Computed values

orthorhombic Zr$_3$Ge$_3$Ta$_2$C$_2$ [Fmmm, No. 69] by PET-MAD-S 1.6 (machine-learned potential) -> formation energy 0.29 eV/atom
LaMg2Ge2 [I4/mmm] by r²SCAN -> formation energy -0.63 eV/atom
trigonal Ga$_2$Al$_2$NP$_3$ [P3m1, No. 156] by SevenNet-l3i5+D3(BJ) (machine-learned potential) -> formation energy -0.43 eV/atom
tetragonal CuIn$_3$As$_2$Se$_2$ [P$\bar{4}$m2, No. 115] by r2SCAN+rVV10 -> formation energy -0.44 eV/atom